First-principles data

Al₂CrF₉ (P-3m1, trigonal) | r²SCAN+U | m_e* 5.70 mₑ
manganese hexafluorotitanate (MnTiF₆) (Fm-3m, cubic) | r²SCAN+U | m_e* 26.00 mₑ
gallium arsenate (GaAsO₄) (C222₁, orthorhombic) | r²SCAN | m_e* 0.47 mₑ
Tl₂CdTiS₄ (I-42m, tetragonal) | GLLB-SC | m_e* 0.37 mₑ
K₃Y₃TcO₈ (R-3m, rhombohedral) | r²SCAN | m_e* 5.40 mₑ
NaTbSi2O6 (P-1) | r²SCAN | m_e* 0.57 mₑ
Ti₅S₈ (C2/m, monoclinic) | HSE | m_e* 0.98 mₑ
InGaSSe₂ (R3m, rhombohedral) | OFR2 | m_e* 0.14 mₑ
Ca₃Fe₂N₄ (Imm2, orthorhombic) | r²SCAN | m_e* 1.80 mₑ
manganese pyrophosphate (Mn₂P₂O₇) (P2₁/c, monoclinic) | r²SCAN+U | m_e* 0.49 mₑ
Sc₂InGaO₆ (R3, rhombohedral), uniaxial strain ε = +1.5% along [11-20] | GGA-PBEsol | m_e* 0.42 mₑ
Ca₃SiO₄Cl₂ (P2₁/c, monoclinic) | r²SCAN | m_e* 0.57 mₑ